Crystal & Space group & Functional & Phonon contribution to the entropy (T = 50 K) [J/(mol K)] & Phonon contribution to the entropy (T = 100 K) [J/(mol K)] & Phonon contribution to the entropy (T = 200 K) [J/(mol K)] & Phonon contribution to the entropy (T = 298 K) [J/(mol K)] & Phonon contribution to the entropy (T = 600 K) [J/(mol K)] & Phonon contribution to the entropy (T = 1000 K) [J/(mol K)] & observed \\
\hline
lead(II) formate (C2H2O4Pb) & #19 & r2SCAN+rVV10 & 23.4 & 65.7 & 134.1 & 182.7 & 285.3 & 377.1 & - \\
CaAl$_2$SiN$_4$ & #31 & DFT-r2SCAN & 2.4 & 13.6 & 52.8 & 95.2 & 202.4 & 296.0 & - \\
gallium(III) antimonide-I (GaSb) & - & r2SCAN+rVV10 & 11.4 & 29.2 & 57.0 & 75.6 & 109.4 & 134.8 & standard entropy = 18.18 cal/(mol K) (298.15 K) \\
ZnAuF$_6$ & #14 & DFT-r2SCAN & 21.6 & 66.4 & 149.6 & 212.8 & 340.8 & 440.0 & - \\
Pr$_2$TiO$_5$ & #62 & DFT-r2SCAN & 11.2 & 42.4 & 109.6 & 167.2 & 288.8 & 386.4 & - \\
Ba$_4$NiSbO$_8$ & #65 & r2SCAN+U & 29 & 102 & 244 & 353 & 575 & 749 & - \\
Y$_4$Zr$_3$O$_{12}$ & #1 & DFT-r2SCAN & 17 & 78 & 230 & 363 & 652 & 884 & - \\
Mg$_3$Ta$_2$O$_8$ & #15 & DFT-r2SCAN & 17 & 57 & 151 & 234 & 424 & 580 & - \\